Simulation summary

According to r²SCAN, TlAgHfSe3 in Cmcm has a cell volume of 602.6 Å³ and a number of atoms in the cell of 24.
At the PET-OMat-S+D3(BJ) (machine-learned potential) level, LiAgGa2S4 in I-42m shows a unit cell volume of 322.9 Å³ and a number of atoms in the cell of 16.
At the r²SCAN level, RhGa3 in No. 63 shows a cell volume (Z = 4) of 249.6 Å³.
According to PBEsol, Ge2SiC in No. 156 has a volume of the unit cell of 65.76 Å³, a number of formula units Z of 1 and a volume per atom of 16.44 Å³.
At the r²SCAN level, rock-salt strontia shows a cell volume (8 atoms) of 137.4 Å³.
At the PBEsol level, InAlSbAs in No. 160 shows a unit cell volume (hexagonal axes) of 344.2 Å³ and a number of atoms in the cell of 12.
At the r2SCAN+SOC level, SrPt2SnGe in No. 129 shows a volume of the unit cell of 211.5 Å³ and a number of formula units Z of 2.
According to PBE, NaCu4SO3 in No. 156 has a unit cell volume (9 atoms) of 116.1 Å³.
According to MACE-MPA-0+D3(BJ) (machine-learned potential), La2WN4 in No. 70 has a cell volume V of 948.8 Å³ and a number of formula units Z of 8.
According to HSE06, Sr2YTaO6 (strontium yttrium tantalate) in No. 14 has a unit cell volume of 280.6 Å³, a number of formula units Z of 2 and a volume per atom of 14.03 Å³.
At the r²SCAN level, Hg2GeSiP4 in No. 82 shows a cell volume (16 atoms) of 348.2 Å³.
At the PBEsol level, lanthanum dititanate pyrochlore shows a volume of the unit cell (Z = 8) of 1119 Å³.
According to PBEsol+D3, Cs3AuCl2 in No. 139 has a unit cell volume of 473.3 Å³ and a number of atoms in the cell of 12.
At the SevenNet-0+D3(BJ) (machine-learned potential) level, NaHSeO4 (sodium hydrogen selenate) in No. 14 shows a cell volume V (Z = 4) of 365.1 Å³.
At the r2SCAN+D3(BJ) level, PtSe2Br2 in No. 12 shows a cell volume (Z = 2) of 247.4 Å³.
According to LDA, chalcopyrite silver gallium telluride has a cell volume V (Z = 4) of 466.6 Å³ and a volume per atom of 29.17 Å³.